First-principles data

wurtzite GaN (space group P63mc) by GFN1-xTB (tight binding) → unit cell volume 51.84 Å³, number of atoms in the cell 4
double perovskite Ba2NiMoO6 (space group Fm-3m) by r2SCAN → unit cell volume 521.6 Å³, number of formula units Z 4
TaV2O6 (space group P42/mnm) by r2SCAN → unit cell volume 189.5 Å³, number of formula units Z 2
KAlSi (space group P6<sub>3</sub>/mmc, hexagonal) by r²SCAN+D3(BJ) → unit cell volume 165.8 Å³, number of atoms in the cell 6
CsK<sub>2</sub>Mg<sub>3</sub>H<sub>9</sub> (space group R-3m, rhombohedral) by r2SCAN → unit cell volume (hexagonal axes, 45 atoms) 677.7 Å³
Sc2Ti2O7 (space group C2/m) by r2SCAN → unit cell volume 264.2 Å³, number of atoms in the cell 22
TaPNCl<sub>7</sub> (space group P2<sub>1</sub>/c, monoclinic) by r²SCAN+rVV10 → unit cell volume (40 atoms) 1008 Å³
Na2Zn2GeSn (space group P-6m2) by SevenNet-l3i5 (machine-learned potential) → unit cell volume 130.2 Å³, number of atoms in the cell 6
Ti6IrBi (space group Pm-3, No. 200) by r2SCAN → unit cell volume 135.4 Å³, number of atoms in the cell 8
WRh (space group Pmma, orthorhombic) by r2SCAN → unit cell volume 58.48 Å³, number of atoms in the cell 4
LaYNb<sub>2</sub>O<sub>8</sub> (space group C2, monoclinic) by r2SCAN → unit cell volume (24 atoms) 314.9 Å³
SnGeO4 (space group C2) by PBE → unit cell volume 466.2 Å³, number of formula units Z 4
ScInGaAlS<sub>6</sub> (space group R3, rhombohedral) by r2SCAN → unit cell volume (hexagonal axes) 593.7 Å³, number of atoms in the cell 30, volume per atom 19.79 Å³
Mo<sub>6</sub>CuPt (space group Pm-3, cubic) by AM05 → unit cell volume (Z = 1) 118.5 Å³
Zr<sub>6</sub>SnSi (space group Pm-3, cubic) by PBEsol → unit cell volume 163.9 Å³, number of formula units Z 1, volume per atom 20.49 Å³
Na<sub>3</sub>F<sub>2</sub>Cl (space group C2/m, monoclinic) by PBEsol → unit cell volume 375.6 Å³, number of atoms in the cell 24, volume per atom 15.65 Å³